Simulation summary

With r2SCAN, we obtain for Ti4AlN3 (P63/mmc) a unit cell volume (Z = 2) of 180.0 Å³. With PBE, we obtain for LaFe2Ge2 (I4/mmm) a unit cell volume of 173.9 Å³ and a number of atoms in the cell of 10.